Computed values

Q: What does r2SCAN meta-GGA give for the barium rhodium oxide BaRh3O6 (Cmcm)?
A: The conventional cell volume (40 atoms) is 591.6 Å³.

Task: estimate the GGA-PBEsol result for Ru2Ni4AlGe5 (I4/mmm).
Answer: conventional cell volume 303.8 Å³ and number of atoms in the cell 24

Task: estimate the HSE06 hybrid DFT result for the calcium tin oxide Ca2SnO4 (Cmce).
Answer: conventional cell volume (28 atoms) 379.1 Å³

Q: What does DFT-LDA give for Al4NP2As (Pmm2)?
A: The conventional cell volume is 139.4 Å³ and the number of formula units Z is 1.

Task: estimate the GGA-PBE result for the niobium tungsten chromium phosphide NbW2CrP2 (P4mm).
Answer: conventional cell volume (Z = 1) 87.69 Å³

Q: What does r2SCAN meta-GGA give for the zirconium tin sulfide Zr5Sn3S (P6_3/mcm)?
A: The conventional cell volume (18 atoms) is 380.0 Å³ and the volume per atom is 21.11 Å³.

Task: estimate the r2SCAN meta-GGA result for W2Hf3C5 (I-4m2).
Answer: conventional cell volume 289.1 Å³ and number of formula units Z 2

Task: estimate the vdW-DF3-opt2 result for intermetallic Ta3Mo2 (R-3m).
Answer: conventional cell volume (hexagonal axes, Z = 3) 251.5 Å³ and volume per atom 16.76 Å³